Calculated properties

Within r2SCAN meta-GGA, FeCo₃ in P4/mmm, tetragonal is found to have a states at the Fermi level of 0.62 per eV per atom.
Holes in BaB2Se6 in Cmce was studied in r2SCAN with spin–orbit coupling, where its highest power factor over relaxation time (with a coefficient of at least 100 microvolt per K, 300 K) equals 4.0 ×10¹⁰ W/(m K² s).